Calculations on VCuAgRbS4 (Ama2) with r²SCAN yield a net magnetic moment of 0.00 μB/atom.

With r²SCAN, we obtain for Ag3Ca2AsO6 (C2/m) a highest polar longitudinal frequency of 682 cm-1.